Calculated properties

Crystal  Space group  Functional  Result
MoW5Co2  P-4m2  PBEsol+DMFT  linear specific heat coefficient γ 32.232 mJ/(mol K²)
Zr3Ni2Ga6  Pmmn  r²SCAN  convex hull distance ΔE_hull 63 meV atom⁻¹; cohesive energy of the solid 4.52 eV/atom; D(EF) 0.38 per eV per atom; Sommerfeld constant without mass enhancement 9.8 mJ/(mol K²); crystal density 7.62 g/cm³
orthorhombic LaScO3  Pnma  r²SCAN, quasi-harmonic to first order, at constant pressure, with the electrons' part, if any  Cp(300 K) from r2SCAN 103.0 J/(mol K)
B2 NdTl  -  r²SCAN  Cv(50 K) 34.6 J/(mol K); Cv(100 K) 45.0 J/(mol K); Cv(200 K) 48.6 J/(mol K); Cv(298 K) 49.2 J/(mol K); Cv(600 K) 49.8 J/(mol K); Cv(1000 K) 49.8 J/(mol K)